First-principles data

r2SCAN meta-GGA predicts that Y2TiSnO7 (Imma) has an E_hull of 10 meV/atom, an energy of cohesion of 6.52 eV/atom, a calculated density of 5.63 g/cc and a ΔH_f (incl. SOC) of -3.240 eV/atom.

r²SCAN+U predicts that LiWF₅ (C2/c) has an average spin moment per W atom including induced moments of 2 Bohr magnetons.

r2SCAN meta-GGA gives Bi₁₆HgZr₁₅O₅₆ (P1) (spin polarization neglected) a calculated band gap of 1.3 eV.

r2SCAN meta-GGA predicts that SrLi₂Al₃ (P6/mmm) (remark: without LO-TO splitting) has an ω_max(Γ) of 440 cm⁻¹.

r²SCAN+rVV10 gives fcc Pt(110) deposited on tetragonal PbTiO₃(100) (remark: this method failed a lab check: work of separation) a work of interfacial separation of 1.66 J m-2.

r²SCAN+rVV10 gives ordered Cd₀.₅Zn₀.₅BAs₂ (I4̄2m) a shear modulus of 48 GPa and an E of 122 GPa.

r²SCAN+rVV10 predicts that K₄U₃S₁₀ (I4mm) has a spin polarization at the Fermi level of -26 %.

HSE06 hybrid DFT gives Ba₄SbTe₂I (Cmme) a ΔE vs. I4/mmm order of 15.37 meV/atom.

r2SCAN meta-GGA gives the Li₂MgAl₅ (100) surface (I4/mmm) a specific surface energy of 0.8 J m-2.

r²SCAN+U predicts that Ba2V(BO3)2 (C2/m) has a stiffness coefficient c44 of 8.5 GPa, a stiffness coefficient c55 of 31.7 GPa, a stiffness coefficient c66 of 58.0 GPa, a stiffness coefficient c15 of 25.5 GPa, a stiffness coefficient c25 of -4.1 GPa and a stiffness coefficient c35 of 1.7 GPa.

HSE06 hybrid DFT predicts that C₁₅H₁₇ClO (P2₁) has a calculated band gap of 3.8 eV.

r2SCAN meta-GGA predicts that Sr₂ScAlS₅ (Cmc2₁) has a Sr rms displacement from equilibrium along a, ⟨u_a²⟩^(1/2), at 298 K of 0.087 angstrom, an rms vibrational amplitude of Sr in the b direction at 298 K of 0.115 angstrom, an rms vibrational amplitude of strontium in the c direction at 298 K of 0.113 angstrom, a Sc rms displacement from equilibrium along a, ⟨u_a²⟩^(1/2), at 298 K of 0.085 angstrom, an rms vibrational amplitude of Sc in the b direction at 298 K of 0.092 angstrom and an rms vibrational amplitude of scandium in the c direction at 298 K of 0.096 angstrom.

HSE06+BSE predicts that Na2AgScCl6 (R-3) has a binding energy of the lowest zero-momentum exciton of 1.093 eV, an energy of the first bright exciton of 3.841 eV and a n(589 nm) with excitonic effects of 1.977.

r²SCAN+rVV10 gives Cu(111)/MoSi₂(101) (molybdenum disilicide type) a work of separation (WoS) of 3.43 J m-2, a work of adhesion W_ad (at most 2γ_metal) of 3.43 J m-2, a contact angle θ of 32 degrees and an interlayer distance at the interface of 1.81 angstrom.

r²SCAN+rVV10 gives amorphous 73.4SiO₂-20.3Al₂O₃-6.3B₂O₃ (mol%) (remark: a learned potential made the glass) an electronic dielectric constant ε_el of 2.28 and a static dielectric constant (electronic + ionic) of 4.73.

r²SCAN+rVV10 predicts that borcarite (Ca₄Mg[B₄O₆(OH)₆](CO₃)₂) has an electron effective mass along b of 1.3 m₀, an effective electron mass at 2° to the c direction of 1.3 m₀ and an electron effective mass at 2° from the normal to the bc plane of 8.3 m₀.

r2SCAN meta-GGA predicts that Sc₅Pt₆Sn (Immm) has a wavelength of the dip in reflectivity of 390 nm and a R_min at the reflectivity dip of 30 %.

HSE06 hybrid DFT predicts that the N interstitial (Nᵢ) in amorphous Al₂₈.₅₇Mg₁₄.₂₉O₅₇.₁₄ (mean value for the sites sampled) (remark: this method missed its lab check; a learned potential made the glass; only 1 of 6 sites gave a value) has an E_t − E_V, vertical transition -1 → -2 of 4.81 eV and a vertical transition level (-1 → -2), depth below the conduction band minimum of 0.19 eV.

r²SCAN shifted to the HSE06 gap gives CsZrBS4 (P21/m) a refractive index at 589 nm nearly normal to the ab plane of 2.44, an index of refraction at 589 nm along a principal axis tilted 8° from a of 2.69 and an index of refraction along b at a wavelength of 589 nm of 2.72.

r2SCAN meta-GGA gives PdPt₂Ga₆ (P3̄m1) a CIELAB lightness L* of 87, an a* (CIELAB colour) of 0.00, a b* of 27 and a C* (CIELAB color) of 27.

DFT-LDA predicts that Sc₃SbSe₂ (Immm) (under 0.5 GPa) has a volume per atom of 21 Å^3/atom.

a learned potential predicts that amorphous 79.1SiO₂-13Al₂O₃-7.9TiO₂ (mol%) has a mass density (ρ) of 2.313 g/cc, a number density of 67.683 atoms/nm³ and an average coordination number of the cations of 4.057.

r2SCAN meta-GGA predicts that Ag₅Au (Amm2) has a 4d-projected electron count per Ag site in the occupied bands of 9.9, a DOS-weighted average of E − E_F over occupied Ag 4d states of -4.73 eV, a 5d-projected electron count per Au site in the occupied bands of 9.8 and a DOS-weighted average of E − E_F over occupied Au 5d states of -4.33 eV.

r²SCAN+rVV10 gives Mg₄MnSe₅ (Cm) a stiffness coefficient c46 of 5.8 GPa.